DFT results

TaGa2SbO8 [No. 65], n-type conduction by HSE06 + spin-orbit coupling => Seebeck coefficient at 600 K (doping 1e+18 per cm³) -603 μV/K, Seebeck coefficient at 600 K (doping 1e+19 per cm³) -406 μV/K, Seebeck coefficient at 600 K (doping 1e+20 per cm³) -222 μV/K, Seebeck coefficient at 600 K (doping 1e+21 per cm³) -81 μV/K
InMn2AgSe4 [No. 121] by r2SCAN+rVV10 shifted to the HSE06 gap => refractive index at 589 nm (across c) 2.83, refractive index at 589 nm (along c) 2.86
C8H15F3N4O4 [No. 4] by r2SCAN+rVV10 => volume 8.7 Å³/atom
Si0.82Y0.18O0.955N0.637 glass by DFT-r2SCAN (remark: a learned potential made the glass) => formation energy -2.210 eV/atom